WC run on D022 vanadium trialuminide finished: cell volume (Z = 2) = 116.2 Å³, volume per atom = 14.52 Å³
r2SCAN run on O6Ru2V in P42/mnm, No. 136 finished: cell volume = 182.5 Å³, number of atoms in the cell = 18
r2SCAN run on AgCdCuGeS4 in I-4, No. 82 finished: cell volume = 340.6 Å³, number of atoms in the cell = 16, volume per atom = 21.29 Å³
PBEsol run on Pd5AuAg2 in P2/m finished: cell volume = 122.5 Å³, number of atoms in the cell = 8, volume per atom = 15.31 Å³
PBE run on lead metastannate in P4mm, No. 99 finished: cell volume (Z = 1) = 73.10 Å³
PBEsol run on Ga3InN4 in R3m, No. 160 finished: cell volume (hexagonal axes) = 296.6 Å³, number of atoms in the cell = 24
BEEF-vdW run on CuAgO in Cmcm finished: cell volume (12 atoms) = 179.1 Å³, volume per atom = 14.93 Å³
LDA run on sudovikovite (platinum diselenide) finished: cell volume = 60.23 Å³, number of formula units Z = 1, volume per atom = 20.08 Å³
rVV10 run on C10H10Cl4N2Pt in C2/m, No. 12 finished: cell volume (54 atoms) = 626.7 Å³
r2SCAN run on Cu5O12P2 in Pc, No. 7 finished: cell volume = 411.9 Å³, number of atoms in the cell = 38, volume per atom = 10.84 Å³
r2SCAN run on NV8 in P42/mnm, No. 136 finished: cell volume (18 atoms) = 222.8 Å³, volume per atom = 12.38 Å³
PET-OMAD-S (machine-learned potential) run on YInSc2Te2 in P4mm finished: cell volume = 152.3 Å³, number of formula units Z = 1
PBEsol run on MgCd2SnO4 in R3m finished: cell volume (hexagonal axes) = 374.8 Å³, number of formula units Z = 3
SevenNet-0+D3(BJ) (machine-learned potential) run on In4PSb3 in P-4m2, No. 115 finished: cell volume (8 atoms) = 259.8 Å³, volume per atom = 32.48 Å³
MACE-MPA-0 (machine-learned potential) run on Bi3O2Pb7 in I4/mmm, No. 139 finished: cell volume = 684.6 Å³, number of formula units Z = 2
PET-OMAD-S (machine-learned potential) run on titanium monoselenide in Pnma, No. 62 finished: cell volume (Z = 4) = 134.6 Å³